Task: estimate the DFT (r2SCAN) result for LiMgAs (space group F-43m).
Answer: volume of the unit cell (Z = 4) 233.4 Å³